Calculated properties

[r²SCAN] C3KMnN3 (P21/c, monoclinic): magnetisation μ0M = 0.19 T
[r2SCAN + spin-orbit coupling] Ca3PbH2 (Cmcm), holes (remark: The undoped crystal's own electrons and holes change the coefficient by 10 μV/K or more up to 10¹⁸ per cm³ at 300 K, up to 10¹⁹ at 600 K and up to 10²⁰ at 900 K, and the second set's often at heavier doping and lower temperature too. Those values, of which some even have their sign reversed, hang on the gap, and on giving electrons and holes the same relaxation time. r2SCAN usually makes a gap too narrow. HSE06 gives these bands a gap of 0.26 eV): absolute Seebeck coefficient S(T = 600 K) at doping level N = 1e+18 cm⁻³ = -60 μV/K, absolute Seebeck coefficient S(T = 600 K) at doping level N = 1e+19 cm⁻³ = 93 μV/K, absolute Seebeck coefficient S(T = 600 K) at doping level N = 1e+20 cm⁻³ = 156 μV/K, absolute Seebeck coefficient S(T = 600 K) at doping level N = 1e+21 cm⁻³ = 87 μV/K
[GGA-PBEsol] IrLiNbTl (F-43m, cubic): lowest zone-centre optic mode frequency (negative when imaginary) = 148.2 1/cm, extraordinary minus ordinary refractive index = 0.000
[r²SCAN] FeN3NaU (P21/m, monoclinic): shortest Fe–N distance = 1.87 Å, shortest U–N distance = 2.24 Å, shortest Na–N distance = 2.60 Å
[r²SCAN] NbO2 (P21/c, monoclinic): Nb 4d projected DOS at the Fermi level (states/eV per Nb atom) = 0.18, O 2p projected DOS at the Fermi level (states/eV per O atom) = 0.015
[r²SCAN] Nb5S4 (I4/m, tetragonal): σ_abs/V for a small spherical nanoparticle in water at λ = 400–700 nm = 14 μm²/μm³, σ_abs/V for a small spherical nanoparticle in water at λ = 700–1350 nm = 5.3 μm²/μm³
[r²SCAN] BIr4Mg8 (Fd-3m, cubic): reflectivity (450 nm) = 56 %, reflectivity (550 nm) = 61 %, reflectivity (633 nm) = 58 %, reflectivity (650 nm) = 58 %
[r²SCAN] La8O8SeTe3 (P4/mmm, tetragonal): in-plane (ab) electron effective mass = 0.70 mₑ
[SCAN+rVV10] InAu3Sn3 (R-3), (10-11) surface, 13.1 Å film: calculated band-gap energy = 0.00 eV
[r²SCAN] Ga2LaPtRh (P4/nmm, tetragonal): bulk elastic modulus = 129 GPa
[r2SCAN+U+rVV10] Cl5FeKTl (C2/c, monoclinic): VB effective density of states at 300 K = 4.7e+20 per cm³, ΔE to next VB (same spin) = 0.00 eV
[r²SCAN] LiGaSe2 (I-42d): rigidity modulus = 20 GPa, modulus of elasticity = 50 GPa
[r2SCAN+rVV10 with HSE06 band edges] LiCl(100) grown on t-HfO2(001), coincidence cell 2: VBO (LiCl − HfO2) = 0.947 eV, CBO (LiCl − HfO2) = 2.54 eV
[r²SCAN] AgCaPt (Imma, orthorhombic): plasma frequency = 4.34 eV, root-mean-square Fermi velocity = 6.93 ×10⁵ m/s, ρ·λ = 18.8 ×10⁻¹⁶ Ω m², minimum plasma frequency = 4.18 eV, maximum plasma frequency = 4.43 eV, resistivity × MFP along the best axis = 18.1 ×10⁻¹⁶ Ω m²
[GGA-PBEsol] As2BaHfO8 (C2/m, monoclinic), under an applied pressure of 8 GPa: calculated band-gap energy = 3.91 eV
[r²SCAN] C3OY8 (R-3m, rhombohedral): unscreened plasma frequency = 2.7 eV, rms electron speed at EF = 0.35 ×10⁶ m/s, density of states at the Fermi level for both spins = 0.51 per eV per atom, total e–ph coupling constant = 0.28, transport EPC parameter = 0.32, phonon energy at which the cumulative transport electron-phonon coupling reaches half its total = 20 meV